{"compound": "Ag₂Au₂In", "space_group": "C2/c", "method": "DFT (r2SCAN)", "resistivity times mean free path along worst axis [×10⁻¹⁶ Ω m²]": 12.9}
{"compound": "Y₂TeO₆", "space_group": "P2₁2₁2₁", "system": "p-type transport", "method": "r²SCAN with spin–orbit coupling", "remark": "The holes are so heavy that they may hop rather than move in bands, which the calculation assumes", "Seebeck coefficient at 900 K (doping 1e+18 per cm³) [μV/K]": 858, "Seebeck coefficient at 900 K (doping 1e+19 per cm³) [μV/K]": 659, "Seebeck coefficient at 900 K (doping 1e+20 per cm³) [μV/K]": 461, "Seebeck coefficient at 900 K (doping 1e+21 per cm³) [μV/K]": 260}
{"compound": "double perovskite barium indium tantalate", "system": "interstitial H atom", "method": "hybrid DFT (HSE06)", "remark": "further charges may be stable", "transition level above valence band (+1/-1) [eV]": 4.13, "transition level below conduction band (+1/-1) [eV]": 1.75}
{"compound": "HgBiP", "space_group": "P3m1", "method": "LDA (VWN)", "computed band gap [eV]": 0.00}